First-principles data

Calculations on Ag vacancy in Ag2HgSnTe3S [Cm] with DFT-HSE06 yield an acceptor level (0/-1) above E<sub>v</sub> of 0.03 eV and an acceptor level (0/-1) below E<sub>c</sub> of 0.52 eV.